{"formula": "BaTe3O7", "sg": "P21/c, #14", "xc": "r2SCAN meta-GGA", "electronic permittivity": 4.09, "ionic permittivity": 15.8, "refractive index": 2.02, "birefringence": 0.191, "reflectance below the gap": 0.114, "electronic polarisability [Å³ per formula unit]": 22.2}
{"formula": "Sr3SnTe4", "sg": "P4/mmm, #123", "xc": "r2SCAN and r2SCAN+rVV10", "remark": "has imaginary modes", "electronic permittivity": 10.3, "refractive index": 3.21, "birefringence": 0.780, "reflectance below the gap": 0.275, "electronic polarisability [Å³ per formula unit]": 51.8, "highest polar longitudinal frequency [cm-1]": 164}
{"formula": "AgCd2AlO4", "sg": "I-42m, #121", "xc": "HSE06 hybrid DFT", "electronic permittivity": 3.91, "refractive index": 1.98, "birefringence": 0.033, "reflectance below the gap": 0.108, "electronic polarisability [Å³ per formula unit]": 13.5}
{"formula": "Ag3ZrF7", "sg": "Cm, #8", "xc": "r2SCAN meta-GGA", "electronic permittivity": 2.95, "refractive index": 1.72, "birefringence": 0.035, "reflectance below the gap": 0.070, "electronic polarisability [Å³ per formula unit]": 15.0, "highest polar longitudinal frequency [cm-1]": 554}
{"formula": "Na3VOS3", "sg": "Cmc21", "xc": "HSE06 hybrid DFT", "electronic permittivity": 3.71, "refractive index": 1.93, "birefringence": 0.242, "reflectance below the gap": 0.100, "electronic polarisability [Å³ per formula unit]": 19.1}
{"formula": "Cd3BeS4", "sg": "P-43m, #215", "xc": "HSE06 hybrid DFT", "electronic permittivity": 5.19, "refractive index": 2.28, "birefringence": 0.000, "reflectance below the gap": 0.152, "electronic polarisability [Å³ per formula unit]": 24.6}
{"formula": "Pb2Fe(CN)6", "sg": "P-3, #147", "xc": "r2SCAN and r2SCAN+rVV10", "electronic permittivity": 4.00, "ionic permittivity": 7.45, "refractive index": 2.00, "birefringence": 0.103, "reflectance below the gap": 0.111, "electronic polarisability [Å³ per formula unit]": 27.6}
{"formula": "Rb2Mn3Se4", "sg": "Ibam", "xc": "r2SCAN+rVV10 and HSE06", "electronic permittivity": 4.53, "ionic permittivity": 3.10, "refractive index": 2.13, "birefringence": 0.146, "reflectance below the gap": 0.130, "electronic polarisability [Å³ per formula unit]": 31.4}
{"formula": "BaLa2Sc2O7", "sg": "P42/mnm, #136", "xc": "HSE06 hybrid DFT", "electronic permittivity": 4.15, "refractive index": 2.04, "birefringence": 0.006, "reflectance below the gap": 0.116, "electronic polarisability [Å³ per formula unit]": 21.4}
{"formula": "V3(PO4)2", "sg": "P21/c, #14", "xc": "HSE06 hybrid DFT", "electronic permittivity": 2.94, "refractive index": 1.71, "birefringence": 0.036, "reflectance below the gap": 0.069, "electronic polarisability [Å³ per formula unit]": 15.7}
{"formula": "MgScRhO4", "sg": "Imma, #74", "xc": "HSE06 hybrid DFT", "electronic permittivity": 4.29, "refractive index": 2.07, "birefringence": 0.188, "reflectance below the gap": 0.122, "electronic polarisability [Å³ per formula unit]": 9.95}
{"formula": "Sr3ZnIrO6", "sg": "C2/c, #15", "xc": "PBEsol+U", "electronic permittivity": 6.59, "ionic permittivity": 10.4, "refractive index": 2.57, "birefringence": 0.612, "reflectance below the gap": 0.193, "electronic polarisability [Å³ per formula unit]": 22.9}